DFT results

r2SCAN + SOC run on VPt5P [P4/mmm] finished: spin part of the magnetisation = 0.23 T
r2SCAN + SOC run on Y4MnGa12 [Im-3m] finished: spin part of the magnetisation = 0.09 T
r2SCAN + SOC run on CoNi14Cu [Amm2] finished: spin part of the magnetisation = 0.84 T